| Formula | Symmetry | Method | Remark | Total spin moment [μB/formula unit] |
|---|---|---|---|---|
| Pd3TeO6 | Ia-3 | r2SCAN | - | 0.00 |
| TiNb2Co | Imm2 | optB88-vdW | another spin order may be lower | 0.77 |